According to r²SCAN, KF in F-43m has a crystal density of 1.90 g/cc, an E_compound − E_competing phases of 133 meV/atom and a cohesive energy E_c of 3.66 eV/atom. In the lab, KF (Fm-3m) shows a cohesive energy of 731 kJ/mol (heats of formation). In the lab, KF (carobbiite, Fm-3m) shows a density of 2.48 g/cm³.
At the GGA-PBEsol level, defect chalcopyrite HgGa2Se4 in I-4 shows a crystal density of 6.141 g/cc, an average nearest-neighbour interatomic distance of 2.457 Å, an a-axis length of 5.728 Å, a cell parameter along the c axis of 10.81 Å and a Se-site bond length averaged over the 3 nearest neighbours of 2.502 Å. As measured, it has a density of 6.18 g/cm³ (defect chalcopyrite) and a = 5.715, c = 10.78 Å (defect chalcopyrite, 298 K).
At the r2SCAN+U level, Li4MnFe3O8 in C2/m shows a crystal density of 4.29 g/cc and an E_compound − E_competing phases of 34 meV/atom.
According to r2SCAN+rVV10, CsAu2P in I41/amd has a crystal density of 7.09 g/cc and a cohesive energy E_c of 3.43 eV/atom.
At the r²SCAN level, Th2Re2Si2C in C2/m shows a crystal density of 11.57 g/cc, an E_compound − E_competing phases of -78 meV/atom, a cohesive energy E_c of 6.93 eV/atom and a density of states at the Fermi energy of 0.27 per eV per atom.
According to r²SCAN, GdC6 in R-3m has a crystal density of 5.19 g/cc, a cohesive energy E_c of 7.15 eV/atom and a density of states at the Fermi energy of 0.19 per eV per atom.
At the r²SCAN level, Fe2Ni2ZnB4 in Immm shows a crystal density of 7.21 g/cc, a cohesive energy E_c of 5.20 eV/atom and a density of states at the Fermi energy of 0.267 per eV per atom.
At the r2SCAN+U level, Li2LaNiO4 in I-42m shows a crystal density of 4.99 g/cc and an E_compound − E_competing phases of 102 meV/atom.
At the r2SCAN+rVV10 level, Lu2MgSe4 in Fd-3m shows a crystal density of 6.18 g/cc, an E_compound − E_competing phases of -2 meV/atom and a cohesive energy E_c of 5.03 eV/atom.
At the r²SCAN level, Mg3CrS4 in Pm-3m shows a crystal density of 3.04 g/cc, an E_compound − E_competing phases of 10 meV/atom, a cohesive energy E_c of 4.03 eV/atom and a density of states at the Fermi energy of 0.10 per eV per atom.
At the r²SCAN level, LuAcS3 in Pnma shows a crystal density of 6.90 g/cc, an E_compound − E_competing phases of 32 meV/atom and a cohesive energy E_c of 5.79 eV/atom.
At the r²SCAN level, NdNiCuSi2 in I-4m2 shows a crystal density of 6.72 g/cc, an E_compound − E_competing phases of 7 meV/atom and a density of states at the Fermi energy of 0.38 per eV per atom.
At the GGA-PBE level, W2Al in I4/mmm shows a crystal density of 13.83 g/cc, an E_compound − E_competing phases of 106 meV/atom, a cohesive energy E_c of 6.72 eV/atom and a density of states at the Fermi energy of 0.79 per eV per atom.
At the r²SCAN level, black dioptase (CuSiO3) in R-3 shows a crystal density of 2.98 g/cc, an E_compound − E_competing phases of 50 meV/atom and a cohesive energy E_c of 5.49 eV/atom.
According to r²SCAN, CuHgSi2O6 in Imma has a crystal density of 2.13 g/cc and a cohesive energy E_c of 5.02 eV/atom.
At the r2SCAN+rVV10 level, BiSe in Pnnm shows a crystal density of 7.91 g/cc, an E_compound − E_competing phases of 109 meV/atom, a cohesive energy E_c of 2.88 eV/atom and a density of states at the Fermi energy of 0.09 per eV per atom. When BiSe (hexagonal, P-3m1) is measured, the density is 8.4 g/cm³.